Formula & Space group & System & Theory & Result \\
\hline
Mg4Ag5Al & P4/mmm & - & DFT (r2SCAN) & volume-specific absorption cross-section σ$_{abs}$/V of a small sphere in H₂O (400–700 nm) 11 μm²/μm³; volume-specific absorption cross-section σ$_{abs}$/V of a small sphere in H₂O (700–1350 nm) 4.4 μm²/μm³ \\
Ni2Mn2Cr2O9 & P-3c1 & (01-12) surface & r2SCAN+U & surface ionization potential (IP) 5.61 eV \\